First-principles data

| Compound | Symmetry | Functional | Density of states at the Fermi energy [per eV per atom] |
|---|---|---|---|
| TiZnAl₆ | P4/mmm | r2SCAN | 0.40 |
| CuAg2Zn4 | P1 | r2SCAN | 0.24 |
| Sr2PtGa | R3m | r2SCAN+rVV10 | 0.85 |
| SrMg₂Pd₂ | I4/mmm | r2SCAN | 0.34 |
| YFeSi₂ | P2₁/m | r2SCAN | 0.37 |
| Ca₂Zn₇In | P-4m2 | r2SCAN | 0.42 |
| Ti₅Nb₂Mo₅ | C2/m | r2SCAN | 0.96 |
| Ge₂SbS₃ | P2₁/m | r2SCAN+rVV10 | 0.21 |
| Mo₄ZnGeC₂ | P-6m2 | r2SCAN | 0.45 |
| Ti₄Pt₂Cu₃ | P-3m1 | r2SCAN | 0.74 |
| Ag₆ZnF₁₂ | R-3 | r2SCAN | 0.36 |
| ScNbCu | P4/nmm | r2SCAN | 0.71 |